{"compound": "V4N2PAs", "space_group": "P-6m2", "method": "PBEsol+DMFT", "γel [mJ/(mol K²)]": 17.352}